CuIrHf [Cmcm, no. 63] / LDA / unit cell volume (12 atoms): 184.2 Å³ / volume per atom: 15.35 Å³
Sn4Au3Li [P6_3mc, no. 186] / PBE / cell volume: 381.1 Å³ / number of formula units Z: 2
Se4O7 [P2_1, no. 4] / r2SCAN+rVV10 / unit cell volume: 331.8 Å³ / number of formula units Z: 2
ZrPtSi [P-62m] / PBEsol / conventional cell volume (9 atoms): 145.2 Å³
Ni [I4/mmm, no. 139] / MEAM (force field) / unit-cell volume (2 atoms): 22.04 Å³ / volume per atom: 11.02 Å³
Ga3SeS [P2/m, no. 10] / vdW-DF3-opt2 / unit cell volume: 204.8 Å³ / number of formula units Z: 2
GaFe5 [C2/m, no. 12] / MACE-MPA-0 (machine-learned potential) / cell volume V (12 atoms): 146.2 Å³
InWO4 [Cmmm, no. 65] / PBEsol / volume of the conventional unit cell (Z = 2): 145.1 Å³ / volume per atom: 12.09 Å³
SnZnAsSb [Cc, no. 9] / r²SCAN / unit-cell volume (16 atoms): 452.2 Å³
Al2PSb [P-4m2, no. 115] / PET-MAD-S 1.6 (machine-learned potential) / unit cell volume (4 atoms): 98.88 Å³
L11 CuPt / SevenNet-0 (machine-learned potential) / conventional cell volume (hexagonal axes, Z = 3): 84.25 Å³
Ta2O5 [Cmmm, no. 65] / RPBE / volume of the conventional unit cell: 200.4 Å³ / number of atoms in the cell: 14
CuV2O6 [P-1] / HSE06 / cell volume V: 118.3 Å³ / number of atoms in the cell: 9
FeMoV4 [P4/mmm, no. 123] / r²SCAN / unit-cell volume (6 atoms): 80.16 Å³ / volume per atom: 13.36 Å³
BiSbSe3 [R3m, no. 160] / r2SCAN+D4 / unit-cell volume (hexagonal axes): 423.6 Å³ / number of formula units Z: 3 / volume per atom: 28.24 Å³
CrLiS2 [P6_3mc, no. 186] / r²SCAN / cell volume (8 atoms): 126.2 Å³
GaNi6Ta [P4/mmm, no. 123] / rev-vdW-DF2 / volume of the unit cell (Z = 1): 93.42 Å³ / volume per atom: 11.68 Å³
CuBiOS [P4/nmm, no. 129] / PBE / cell volume: 131.5 Å³ / number of atoms in the cell: 8 / volume per atom: 16.44 Å³
CuNiZr4 [I422, no. 97] / EAM (force field) / cell volume (12 atoms): 215.3 Å³
Hf2ZrN2O3 [Amm2] / PBEsol / unit cell volume (Z = 4): 446.0 Å³ / volume per atom: 13.94 Å³
Sc4AlC2Pb [P-6m2, no. 187] / HSE06 / unit-cell volume: 145.3 Å³ / number of atoms in the cell: 8 / volume per atom: 18.17 Å³
ZnCdMg2Te4 [Cm, no. 8] / PBEsol / volume of the conventional unit cell (16 atoms): 514.5 Å³
alpha-PbO2-type SnO2 / LDA / cell volume V (12 atoms): 142.3 Å³
In2Ag2Se3S [C2, no. 5] / r2SCAN+rVV10 / cell volume: 423.0 Å³ / number of formula units Z: 2